{"compound": "Zn2Te3O8", "space_group": "C2/c", "system": "F on O's site, site 8f at 0.2 0.39 0.19", "method": "r²SCAN with HSE06 band edges", "ZPL energy for hole capture by the -1 charge state [eV]": 2.95, "relaxation energy for hole capture in charge state -1 [eV]": 0.97, "avg. phonon energy (h⁺ capture at q = -1) [meV]": 48, "classical activation barrier to radiationless hole capture at a centre of charge -1 [eV]": 1.02, "peak emission energy Eem for hole capture at charge -1 (if radiative) [eV]": 1.98, "emission linewidth at 300 K for hole capture by the -1 charge state [eV]": 0.59}
{"compound": "CsK2Ho(PO4)2", "space_group": "P-3m1", "system": "interstitial O", "method": "r²SCAN with HSE06 band edges", "ZPL energy for hole capture by the -1 charge state [eV]": 3.66, "classical activation barrier to radiationless hole capture at a centre of charge -1 [eV]": 0.06}
{"compound": "C12H6Li2O4", "space_group": "P21/c", "system": "Va_H, site 4e at 0.5 0.05 0.17", "method": "r²SCAN+rVV10 with HSE06 band edges", "remark": "further charges may be stable", "ZPL energy for electron capture by the +1 charge state [eV]": 2.68, "Franck–Condon shift for electron capture at charge +1 [eV]": 0.30, "mean energy of the phonons coupled to electron capture by a center of charge +1 [meV]": 108, "lower limit of the Huang-Rhys parameter for electron capture at q = +1": 2.7, "classical electron capture barrier ΔEb (initial charge +1) [eV]": 4.81, "emission maximum assuming radiative electron capture by a center of charge +1 [eV]": 2.38}
{"compound": "BaZnO2", "space_group": "P3121", "system": "Va_O", "method": "r²SCAN with HSE06 band edges", "remark": "further charges may be stable", "ZPL energy for hole capture by the +1 charge state [eV]": 2.01, "relaxation energy for hole capture in charge state +1 [eV]": 1.01, "avg. phonon energy (h⁺ capture at q = +1) [meV]": 35, "Huang–Rhys factor (lower bound) for hole capture in the +1 charge state": 28.6, "classical activation barrier to radiationless hole capture at a centre of charge +1 [eV]": 0.25, "peak emission energy Eem for hole capture at charge +1 (if radiative) [eV]": 1.01}
{"compound": "KTlO2", "space_group": "R-3m", "system": "K_Tl", "method": "r²SCAN with HSE06 band edges", "remark": "further charges may be stable", "ZPL energy for electron capture by the -1 charge state [eV]": 0.88, "Franck–Condon shift for electron capture at charge -1 [eV]": 0.74, "mean energy of the phonons coupled to electron capture by a center of charge -1 [meV]": 37, "lower limit of the Huang-Rhys parameter for electron capture at q = -1": 19.8, "classical electron capture barrier ΔEb (initial charge -1) [eV]": 0.01}
{"compound": "Ca3Al2O6", "space_group": "I4/mmm", "system": "Al_Ca, site 2a at 0 0 0", "method": "r²SCAN with HSE06 band edges", "ZPL energy for hole capture by the 0 charge state [eV]": 3.70, "relaxation energy for hole capture in charge state 0 [eV]": 1.31, "avg. phonon energy (h⁺ capture at q = 0) [meV]": 72, "Huang–Rhys factor (lower bound) for hole capture in the 0 charge state": 18.0, "classical activation barrier to radiationless hole capture at a centre of charge 0 [eV]": 1.10, "peak emission energy Eem for hole capture at charge 0 (if radiative) [eV]": 2.40}
{"compound": "Sb2S3", "space_group": "C2/m", "system": "Te on Sb's site, site 4i at 0.01 0 0.29", "method": "r²SCAN+rVV10 with HSE06 band edges", "ZPL energy for hole capture by the -3 charge state [eV]": 1.12, "relaxation energy for hole capture in charge state -3 [eV]": 0.31, "avg. phonon energy (h⁺ capture at q = -3) [meV]": 22, "Huang–Rhys factor (lower bound) for hole capture in the -3 charge state": 14.2, "classical activation barrier to radiationless hole capture at a centre of charge -3 [eV]": 0.53, "peak emission energy Eem for hole capture at charge -3 (if radiative) [eV]": 0.81}
{"compound": "HgCdO2", "space_group": "C2/m", "system": "O vacancy", "method": "HSE06", "remark": "further charges may be stable; The perfect crystal gains by a distortion that a defect or a carrier set off in another calculation, so it is probably unstable at 0 K, and these numbers are for the undistorted form", "ZPL energy for electron capture by the +1 charge state [eV]": 1.25, "Franck–Condon shift for electron capture at charge +1 [eV]": 0.38, "mean energy of the phonons coupled to electron capture by a center of charge +1 [meV]": 34, "lower limit of the Huang-Rhys parameter for electron capture at q = +1": 11.0, "classical electron capture barrier ΔEb (initial charge +1) [eV]": 0.50, "emission maximum assuming radiative electron capture by a center of charge +1 [eV]": 0.87}
{"compound": "CaGa2O4", "space_group": "P21/c", "system": "Ga on Ca's site, site 4e at 0.46 0.24 0.15", "method": "r²SCAN with HSE06 band edges", "remark": "further charges may be stable", "ZPL energy for hole capture by the -1 charge state [eV]": 3.98, "relaxation energy for hole capture in charge state -1 [eV]": 1.27, "avg. phonon energy (h⁺ capture at q = -1) [meV]": 48, "Huang–Rhys factor (lower bound) for hole capture in the -1 charge state": 26.3, "classical activation barrier to radiationless hole capture at a centre of charge -1 [eV]": 1.44, "peak emission energy Eem for hole capture at charge -1 (if radiative) [eV]": 2.71}
{"compound": "scheelite-type BaWO4", "system": "O_i", "method": "r²SCAN with HSE06 band edges", "ZPL energy for electron capture by the 0 charge state [eV]": 3.31, "classical electron capture barrier ΔEb (initial charge 0) [eV]": 0.00}
{"compound": "cubic SrTiO3", "system": "Cu_Sr", "method": "HSE06", "remark": "The perfect crystal gains by a distortion that a defect or a carrier set off in another calculation, so it is probably unstable at 0 K, and these numbers are for the undistorted form", "ZPL energy for electron capture by the +1 charge state [eV]": 2.39, "Franck–Condon shift for electron capture at charge +1 [eV]": 1.13, "mean energy of the phonons coupled to electron capture by a center of charge +1 [meV]": 75, "lower limit of the Huang-Rhys parameter for electron capture at q = +1": 15.2, "classical electron capture barrier ΔEb (initial charge +1) [eV]": 0.35, "emission maximum assuming radiative electron capture by a center of charge +1 [eV]": 1.25}
{"compound": "Nb2O2(Se2O5)(SeO3)2", "space_group": "Pc", "system": "F_O, site 2a at 0.59 0.1 0.33", "method": "r²SCAN with HSE06 band edges", "ZPL energy for hole capture by the -1 charge state [eV]": 2.42, "relaxation energy for hole capture in charge state -1 [eV]": 1.06, "avg. phonon energy (h⁺ capture at q = -1) [meV]": 62, "classical activation barrier to radiationless hole capture at a centre of charge -1 [eV]": 0.43, "peak emission energy Eem for hole capture at charge -1 (if radiative) [eV]": 1.36, "emission linewidth at 300 K for hole capture by the -1 charge state [eV]": 0.66}
{"compound": "Na2BeB2O5", "space_group": "C2/c", "system": "Va_Na", "method": "r²SCAN with HSE06 band edges", "remark": "further charges may be stable", "ZPL energy for electron capture by the 0 charge state [eV]": 4.69, "Franck–Condon shift for electron capture at charge 0 [eV]": 1.65, "mean energy of the phonons coupled to electron capture by a center of charge 0 [meV]": 98, "lower limit of the Huang-Rhys parameter for electron capture at q = 0": 16.9, "classical electron capture barrier ΔEb (initial charge 0) [eV]": 1.39, "emission maximum assuming radiative electron capture by a center of charge 0 [eV]": 3.04}
{"compound": "PtP2O6", "space_group": "Pmna", "system": "Cl_O, site 8i at 0.11 0.26 0.83", "method": "r²SCAN with HSE06 band edges", "ZPL energy for hole capture by the 0 charge state [eV]": 2.20, "relaxation energy for hole capture in charge state 0 [eV]": 1.51, "avg. phonon energy (h⁺ capture at q = 0) [meV]": 36, "Huang–Rhys factor (lower bound) for hole capture in the 0 charge state": 41.6, "classical activation barrier to radiationless hole capture at a centre of charge 0 [eV]": 0.08}
{"compound": "Ba2InSbSe5", "space_group": "Cmc21", "system": "In_Sb", "method": "r²SCAN+rVV10 with HSE06 band edges", "remark": "further charges may be stable; By its imaginary polar vibration the perfect crystal would distort at 0 K, and these numbers are for the undistorted form", "ZPL energy for hole capture by the -2 charge state [eV]": 1.29, "relaxation energy for hole capture in charge state -2 [eV]": 0.59, "avg. phonon energy (h⁺ capture at q = -2) [meV]": 15, "Huang–Rhys factor (lower bound) for hole capture in the -2 charge state": 39.8, "classical activation barrier to radiationless hole capture at a centre of charge -2 [eV]": 0.20, "peak emission energy Eem for hole capture at charge -2 (if radiative) [eV]": 0.70}
{"compound": "Mg4TeSe3", "space_group": "R3m", "system": "N on Te's site", "method": "r²SCAN+rVV10 with HSE06 band edges", "remark": "further charges may be stable", "ZPL energy for electron capture by the 0 charge state [eV]": 2.06}
{"compound": "K3Al2As3", "space_group": "P21/m", "system": "Al_i", "method": "r²SCAN+rVV10 with HSE06 band edges", "ZPL energy for hole capture by the 0 charge state [eV]": 1.22, "relaxation energy for hole capture in charge state 0 [eV]": 0.22, "peak emission energy Eem for hole capture at charge 0 (if radiative) [eV]": 1.00, "emission linewidth at 300 K for hole capture by the 0 charge state [eV]": 0.28}
{"compound": "AlVO4", "space_group": "P-1", "system": "Al on V's site, site 2i at 0.2 0.1 0.84", "method": "r²SCAN with HSE06 band edges", "remark": "further charges may be stable", "ZPL energy for hole capture by the -2 charge state [eV]": 2.55, "relaxation energy for hole capture in charge state -2 [eV]": 0.87, "avg. phonon energy (h⁺ capture at q = -2) [meV]": 54, "Huang–Rhys factor (lower bound) for hole capture in the -2 charge state": 16.2, "classical activation barrier to radiationless hole capture at a centre of charge -2 [eV]": 0.81, "peak emission energy Eem for hole capture at charge -2 (if radiative) [eV]": 1.68}
{"compound": "Ba3Nb2O2(PO4)4", "space_group": "P-1", "system": "K_Ba, site 2i at 0.51 0.77 0.41", "method": "r²SCAN with HSE06 band edges", "remark": "further charges may be stable", "ZPL energy for electron capture by the 0 charge state [eV]": 3.32, "Franck–Condon shift for electron capture at charge 0 [eV]": 1.49, "mean energy of the phonons coupled to electron capture by a center of charge 0 [meV]": 71, "classical electron capture barrier ΔEb (initial charge 0) [eV]": 0.56, "emission maximum assuming radiative electron capture by a center of charge 0 [eV]": 1.83, "full width at half maximum of the emission band at 300 K for electron capture at charge 0 [eV]": 0.82}
{"compound": "α-quartz SiO2", "system": "Cd_Si", "method": "DD-RSH-CAM", "ZPL energy for electron capture by the -1 charge state [eV]": 5.29, "Franck–Condon shift for electron capture at charge -1 [eV]": 1.76, "mean energy of the phonons coupled to electron capture by a center of charge -1 [meV]": 88, "classical electron capture barrier ΔEb (initial charge -1) [eV]": 1.77, "emission maximum assuming radiative electron capture by a center of charge -1 [eV]": 3.53, "full width at half maximum of the emission band at 300 K for electron capture at charge -1 [eV]": 0.96}
{"compound": "ordered Mg0.5Cd0.5Te", "space_group": "Pmn21", "system": "Li_Mg", "method": "r²SCAN+rVV10 with HSE06 band edges", "remark": "further charges may be stable", "ZPL energy for electron capture by the 0 charge state [eV]": 2.04}
{"compound": "SiSe2", "space_group": "P21/c", "system": "Br_Se, site 4e at 0.49 0.19 0.73", "method": "r²SCAN+rVV10 with HSE06 band edges", "ZPL energy for hole capture by the 0 charge state [eV]": 1.95, "relaxation energy for hole capture in charge state 0 [eV]": 0.90, "avg. phonon energy (h⁺ capture at q = 0) [meV]": 22, "Huang–Rhys factor (lower bound) for hole capture in the 0 charge state": 41.5, "classical activation barrier to radiationless hole capture at a centre of charge 0 [eV]": 0.31, "peak emission energy Eem for hole capture at charge 0 (if radiative) [eV]": 1.05}
{"compound": "La3CuSnSe7", "space_group": "P63", "system": "Va_La", "method": "r²SCAN+rVV10 with HSE06 band edges", "ZPL energy for electron capture by the -2 charge state [eV]": 1.08, "Franck–Condon shift for electron capture at charge -2 [eV]": 0.27, "mean energy of the phonons coupled to electron capture by a center of charge -2 [meV]": 16, "lower limit of the Huang-Rhys parameter for electron capture at q = -2": 16.9, "classical electron capture barrier ΔEb (initial charge -2) [eV]": 0.60, "emission maximum assuming radiative electron capture by a center of charge -2 [eV]": 0.81}
{"compound": "Ba2HfTiO6", "space_group": "P4mm", "system": "Ti vacancy", "method": "r²SCAN with HSE06 band edges", "remark": "further charges may be stable", "ZPL energy for electron capture by the 0 charge state [eV]": 2.44, "classical electron capture barrier ΔEb (initial charge 0) [eV]": 0.00}